Calculated properties

Formula  Symmetry  Case  experimental value  Theory  Remark  Formation enthalpy [eV per atom]
Co2Mn0.5V0.5Al  Fm-3m, No. 225  chemically disordered alloy  -  DFT-r2SCAN  -  -0.43
PdMoZrHf  F-43m, No. 216  -  -  DFT-r2SCAN  -  -0.38
ZnCd2MgTe4  R3m, No. 160  R3m ordering, 30% unlike pairs  -  DFT (LDA)  doubtful: it includes the strain energy of another functional's geometry  -0.39
TcHg10SiSe4S8  P1, No. 1  -  -  r2SCAN+rVV10  -  -0.12
brownmillerite-type GaMnSr2O5  -  -  -  DFT-r2SCAN  -  -2.62
Ti2ZrHfSi2  Cm, No. 8  -  -  DFT-HSE06  -  -0.75
Sr0.381Ba0.619TiO3  Pm-3m  random alloy  -  DFT-r2SCAN  The cell didn't keep the structure that is given, since the atoms of one kind of site moved 0.11 Å together, so its values are those of a distorted form  -3.42
CeHf3O8  P-1  -  -  DFT-r2SCAN  -  -3.72
Ni31Si12  P321, No. 150  -  formation enthalpy -1850 kJ/mol  DFT-r2SCAN  -  -0.47
SnCuY2  P2_1/m, No. 11  -  -  DFT-r2SCAN  -  -0.58
PtAsO2F6  Cmmm, No. 65  -  -  r2SCAN+D3(BJ)  -  -1.15
CuInSnS3  Cmc21  -  -  HSE06+D3  -  -0.51